Computed values

Q: What does r2SCAN+rVV10 with HSE06 band edges give for interstitial Cu (Cu_i) in β-TeO2 (growth conditions most conducive to defect formation) (remark: further charges may be stable)?
A: The formation energy ΔEf with the Fermi level at the center of the bandgap is 1.20 eV.

Task: estimate the r2SCAN result for Ca2MgBiN in P4/mmm, tetragonal (temperature: 300 K) (remark: metallic, and in good metals electrons carry most of the heat; the lattice part leaves out scattering by electrons, so may be too high).
Answer: lattice contribution to the thermal conductivity parallel to a 4.8 W m⁻¹ K⁻¹, κ_lat (b axis) 4.8 W m⁻¹ K⁻¹ and κL along c 5.7 W m⁻¹ K⁻¹

Q: What does r2SCAN give for Cr2AlC MAX phase in P63/mmc?
A: The maximum local magnetic moment is 1.32 Bohr magnetons, the spontaneous magnetization is 0.00 T, the Fermi-level spin polarization magnitude is 0.00 % and the min(E_non-FM) − EFM is -75 meV per magnetic atom.

Task: estimate the r2SCAN result for Ag2BiO3 in Pnna, orthorhombic.
Answer: λ_dip (reflectance) 520 nm and reflectivity at the dip 16 %

Task: estimate the r2SCAN+rVV10 result for R-3m PtTe(0001) on P21/c HfO2(10-1) (remark: this method failed a lab check: work of separation).
Answer: work of separation (WoS) 0.50 J m-2

Q: What does r2SCAN+rVV10 give for K3Ag2CeCl9 in P-3m1, trigonal?
A: The ⟨V_Bader⟩(K) is 24.5 Å³, the ⟨V_Bader⟩(Ag) is 17.5 Å³, the ⟨V_Bader⟩(Ce) is 17.7 Å³ and the ⟨V_Bader⟩(Cl) is 33.5 Å³.

Task: estimate the r2SCAN result for LiBa3SbO6 in R-3c, rhombohedral.
Answer: maximum phonon wavenumber 641 1/cm, highest zone-center longitudinal optical phonon frequency 634 1/cm, mean vibrational frequency 267 1/cm, θD (from mean phonon frequency) 512 K, largest phonon band gap 26 1/cm and E_ZPE 49.6 meV/atom

Task: estimate the r2SCAN result for NaAgPdCl6 in P4_2nm, tetragonal.
Answer: formation enthalpy -0.92 eV per atom